First-principles data

- Y3AlC (No. 221): PET-OMat-S (machine-learned potential) conventional cell volume 116.3 Å³, number of atoms in the cell 5
- NaBaH3 (No. 167): r²SCAN conventional cell volume (hexagonal axes, Z = 6) 473.4 Å³
- LaGdCuO4 (No. 63): SevenNet-l3i5 (machine-learned potential) conventional cell volume 388.2 Å³, number of formula units Z 4
- LiLaTi2O6 (No. 123): PW91 conventional cell volume (Z = 1) 118.5 Å³
- TiGePTe2 (No. 160): PBE+D3(BJ) conventional cell volume (hexagonal axes, Z = 3) 333.1 Å³, volume per atom 22.20 Å³
- K2MoO2(PO4) (No. 42): r²SCAN+U conventional cell volume (40 atoms) 569.2 Å³
- bismuth bromide (No. 12): HSE06+D3 conventional cell volume 546.7 Å³, number of atoms in the cell 16
- Ti3P (No. 62): GGA-PBEsol conventional cell volume 241.0 Å³, number of atoms in the cell 16